When the W_Sc defect in 2H-CuScO2 (12.5% W-doped) is calculated with PBEsol+SOC, the net spin moment of the cell is 2.937 μB, the largest spin moment on one atom is 1.931 μB and the largest orbital moment on one atom, in size is 0.214 μB.

When the (F_O + Al_Sn) complex in rutile tin dioxide is calculated with HSE, the transition level above valence band (+1/0) is 0.37 eV and the transition level below conduction band (+1/0) is 2.47 eV.

We ran r²SCAN on Ba3LaAg4 in P4/mmm and found that its reflectance (450 nm) is 44 %, its reflectance (550 nm) is 34 %, its reflectance (633 nm) is 36 % and its reflectance (650 nm) is 37 %.

We ran r²SCAN on Tm3NdS6 in P2_1/m and found that its vibrational free energy (50 K) is 34 meV/atom, its vibrational free energy (100 K) is 31 meV/atom, its vibrational free energy (200 K) is 13 meV/atom, its vibrational free energy (298 K) is -15 meV/atom, its vibrational free energy (600 K) is -144 meV/atom and its vibrational free energy (1000 K) is -374 meV/atom.

When Pt12Y3Sb in P4/mmm is calculated with r²SCAN, the states at the Fermi level is 0.52 per eV per atom.

When ScCoSr2PO3 in P4/nmm is calculated with r²SCAN (remark: metallic, and in good metals electrons carry most of the heat), the bulk over shear modulus is 1.79, the longitudinal sound speed is 6.17 km/s, the transverse sound speed is 3.49 km/s, the mean sound speed is 3.88 km/s, the Debye temperature is 465 K and the minimum lattice thermal conductivity is 1.2 W/(m K).

We ran r²SCAN on Ga6Cu6Ba in P4/mbm and found that its formation energy is -0.21 eV/atom.

We ran optB88-vdW on HfSc2MgN4 in P2/m ([100] axis strained uniaxially by +3%) and found that its density of states within about 0.2 eV of the Fermi level is 0.034 states/eV per atom.